First-principles data

crystal  space group  theory  remark  result
monoclinic PtClF  P21  r²SCAN+rVV10  -  total magnetic moment 0.00 μB per formula unit
cubic Ag3NbTe4 (silver niobium telluride)  P-43m  r²SCAN+rVV10  -  magnetic moment 0.00 μB per formula unit
monoclinic PbLaBS4  P21  r²SCAN  -  total magnetic moment per formula unit 0.00 μB
orthorhombic RbI3 (rubidium iodide)  Fmmm  rev-vdW-DF2  -  magnetic moment per formula unit 0.00 μB
orthorhombic CsYCoSe3 (cesium yttrium cobalt selenide)  Cmcm  r²SCAN+rVV10  -  net moment 0.00 μB/formula unit
cubic intermetallic LuPt2Cu  Fm-3m  r²SCAN  -  magnetic moment 0.00 μB/formula unit
monoclinic Li4Sr3Ge2N6  C2/m  r²SCAN+rVV10  -  total magnetic moment 0.00 μB per formula unit
tetragonal Sr3Ti2Nb4O11 (strontium titanium niobium oxide)  P4/mmm  r²SCAN  -  magnetic moment 1.36 μB/formula unit
C14 Laves phase NbFe2  -  LDA  doubtful  magnetic moment per formula unit 0.40 μB
monoclinic Cs2AlOHF5  C2/m  r²SCAN+rVV10  -  total magnetic moment per formula unit 0.00 μB
monoclinic Cu16Cd8Si8TeSe24S7  Cm  r²SCANh  -  total magnetic moment per formula unit 0.00 μB
trigonal Cu2ZnSnO4 (copper zinc tin oxide)  P-3m1  AM05  -  magnetic moment per formula unit 0.00 μB